Crystal, Space group, Theory, Result
Ba8PtAu2In, P2/m, DFT (r2SCAN), magnetisation 0.009 T; spin polarisation at Fermi level 7 %
tau-boride Hf2Co21B6, -, DFT (r2SCAN), magnetisation 1.10 T; spin polarisation at Fermi level -61 %
RbLiUSe3, P2_1/m, r²SCAN+rVV10, magnetisation 0.13 T; spin polarisation at Fermi level 100 %
NaMgHg2F8, C2/m, DFT (r2SCAN), magnetisation 0.068 T; spin polarisation at Fermi level -100 %
Fe2Co3, R-3m, DFT (r2SCAN), magnetisation 2.34 T; spin polarisation at Fermi level -48 %
Y3Co8Zn, R3m, DFT (r2SCAN), magnetisation 0.67 T; spin polarisation at Fermi level -53 %
TiV2Rh, F-43m, DFT (r2SCAN), magnetisation 0.17 T; spin polarisation at Fermi level -71 %
CaLa3Sn2, Ibam, DFT (r2SCAN), magnetisation 0.17 T; spin polarisation at Fermi level 69 %
Sc6RhBi2, P-62m, DFT (r2SCAN), magnetisation 0.18 T; spin polarisation at Fermi level 18 %
BaCuZn2F8, P-1, DFT (r2SCAN), magnetisation 0.067 T
Rb4Mg3MnF12, Im-3m, r²SCAN+U, magnetisation 0.21 T
Ni21Si2B6, Fm-3m, DFT (r2SCAN), magnetisation 0.055 T; spin polarisation at Fermi level -16 %
Ac2InCrS6, P2_1/c, DFT (r2SCAN), magnetisation 0.15 T
CoSeS, Pmn2_1, DFT (r2SCAN), magnetisation 0.24 T; spin polarisation at Fermi level 100 %
Ni3CoF8, C222, r²SCAN+U, magnetisation 0.39 T
Ni3Ti3Te2O16, Cm, r²SCAN+U, magnetisation 0.17 T
SrLaMn2O6 (half-doped lanthanum strontium manganite), Imm2, r²SCAN+U, magnetisation 0.71 T; spin polarisation at Fermi level 100 %
Cs2AgCo3F12, C2/m, r²SCAN+U, magnetisation 0.16 T
SrLaRh2O6, Pmn2_1, DFT (r2SCAN), magnetisation 0.095 T; spin polarisation at Fermi level -98 %
LiAc2MnO6, Fm-3m, r²SCAN+U, magnetisation 0.20 T; spin polarisation at Fermi level 98 %
U(C2O4)2·2H2O, C2/c, r²SCAN+rVV10, magnetisation 0.12 T
Ti2Co3Si, P6_3/mmc, DFT (r2SCAN), magnetisation 0.019 T; spin polarisation at Fermi level -8 %
LaMnGe3, P6_3/mmc, DFT (r2SCAN), magnetisation 0.36 T; spin polarisation at Fermi level 44 %
VMn5Ga2, I4/mmm, DFT (r2SCAN), magnetisation 0.81 T; spin polarisation at Fermi level 1 %